{"compound": "MoCuAl2", "space_group": "Cmmm", "method": "r²SCAN", "molybdenum electric field gradient (Vzz) [×10²¹ V/m²]": -11.0, "asymmetry parameter η of the Mo EFG tensor": 0.17, "modulus of the molybdenum nuclear quadrupole coupling e²Qq/h [MHz]": 5.83, "position of the highest-frequency peak in the molybdenum NQR spectrum [MHz]": 1.74, "copper electric field gradient (Vzz) [×10²¹ V/m²]": -4.83, "asymmetry parameter η of the Cu EFG tensor": 0.00}
{"compound": "Nb4N5(001) on a K2PtCl6(100) substrate", "method": "r2SCAN+rVV10 with HSE06 band edges", "remark": "this method failed a lab check: a barrier's change between two metals on one substrate", "Ec − EF at the interface [eV]": 0.49, "EF − Ev at the interface [eV]": 2.44}
{"compound": "hexagonal ZIS", "space_group": "P6_3mc", "method": "r2SCAN+rVV10", "Psp [μC cm⁻²]": 21.1, "upper limit of the energy barrier to polarisation reversal [meV per atom]": 25.8, "upper limit on the depth of the polar energy well [meV per atom]": 25.8, "upper bound on the ideal switching field [MV/cm]": 29.8, "E_nonpolar − E_polar [meV per atom]": 25.8}
{"compound": "Rb2Tl3InBr6", "space_group": "C2/m", "method": "r2SCAN+rVV10", "modulus of the indium nuclear quadrupole coupling e²Qq/h [MHz]": 15.1, "position of the highest-frequency peak in the indium NQR spectrum [MHz]": 2.50}
{"compound": "gallium(III) nitride", "system": "complex of a Fe-for-Ga substitution and the N self-interstitial", "method": "HSE", "remark": "shallow levels aren't counted", "highest stable q [e]": 2, "lowest stable charge state [e]": -1}
{"compound": "TiTa4W5", "space_group": "P4/mmm", "method": "GGA-PBEsol", "ΔEf [eV/atom]": -0.06}
{"compound": "CuGa2AsS2", "space_group": "I-4m2", "system": "(116) surface", "method": "r²SCAN", "surface energy [J/m^2]": 0.54}
{"compound": "Lu2PbAt2", "space_group": "P-3m1", "method": "r2SCAN+rVV10", "theoretical band gap [eV]": 0.24}
{"compound": "Ba3Ga2Al4", "space_group": "C2/m", "method": "r²SCAN", "5p orbital population per Ba atom (occupied states)": 6.0, "band center ε_5p − EF of occupied Ba states [eV]": -13.87, "4s orbital population per Ga atom (occupied states)": 1.2, "band center ε_4s − EF of occupied Ga states [eV]": -6.42, "4p orbital population per Ga atom (occupied states)": 2.7, "band center ε_4p − EF of occupied Ga states [eV]": -2.35}
{"compound": "NiZr6N4", "space_group": "Cmcm", "method": "r²SCAN", "unscreened intraband plasma energy [eV]": 3.21, "unscreened plasma energy (minimum over polarisation directions) [eV]": 2.47, "first (lowest) plasmon energy [eV]": 15.79, "−Re(ε)/Im(ε) at a wavelength of 633 nm": 0.32, "αs (opaque sample) [%]": 40, "visible light transmittance of a 10 nm film [%]": 30}
{"compound": "NaMgSbTe3", "space_group": "P2_1/m", "method": "r2SCAN+rVV10", "average volume of sodium atoms by Bader partitioning [Å^3]": 11.3, "average volume of magnesium atoms by Bader partitioning [Å^3]": 7.2, "average volume of antimony atoms by Bader partitioning [Å^3]": 26.0, "average volume of tellurium atoms by Bader partitioning [Å^3]": 49.9}
{"compound": "KCu4S3", "space_group": "P4/mmm", "system": "(101) surface", "method": "r²SCAN", "surface energy [J/m^2]": 0.36}
{"compound": "CdGaAsS", "space_group": "Pca2_1", "method": "HSE", "theoretical band gap [eV]": 1.72}
{"compound": "CeAuGe", "space_group": "P6_3mc", "method": "HSE", "net magnetic moment μ [μB/atom]": 0.34}
{"compound": "Mg3BiSb", "space_group": "P3m1", "system": "(0001) surface, top layer half a layer of Mg, then Sb, from the bulk band edges", "method": "r2SCAN+rVV10", "valence band maximum below the vacuum level [eV]": 3.72}
{"compound": "Bi4RhGe5O18", "space_group": "P1", "method": "r²SCAN", "shear modulus of elasticity [GPa]": 35, "elastic modulus [GPa]": 87}